DFT results

| compound | case | method | electronic part of the relative permittivity after widening the bandgap to that of HSE06 | static dielectric constant with the band gap corrected to the HSE06 value |
|---|---|---|---|---|
| B8 BaO | carriers: electrons | PBEsol, with the gap widened to HSE06's | 4.0 | 32.7 |